DFT results

Compound  Symmetry  Method  Longitudinal sound velocity vl (polycrystalline) [km/s]  S-wave velocity of the polycrystalline material [km/s]  Debye temperature derived from elastic moduli [K]
Sc6Ga2O  Fm-3m, #225  PET-OMAD-S (machine-learned potential)  5.801  3.344  421.5
CdPtAgAu5  Immm, #71  HSE06  3.250  1.263  164.4
BaCa3Zn4Ge4  C2/m, #12  PBEsol  4.487  2.704  315.5
Ti7AlN2  Fm-3m, #225  PET-MAD-S 1.6 (machine-learned potential)  7.136  3.587  494.9
Al4PAs2Sb  Pmm2  r2SCAN  6.025  3.459  398.0
MgTiIrIn  F-43m, #216  PET-OMAD-S (machine-learned potential)  4.443  1.897  251.3
Au3NbSe2STe  Cm, #8  PBEsol  2.859  1.595  176.5
YInIr2O7  Imma  r2SCAN  6.215  3.312  486.3
MnNiSn  F-43m  PET-OMat-S (machine-learned potential)  4.265  2.085  271.1
RhNi3  Pmmn  PBEsol  5.860  2.883  429.1
VRuAs  F-43m, #216  PBEsol  5.891  2.686  360.6
Li3HF2  C2/c, #15  LDA  8.076  5.015  831.1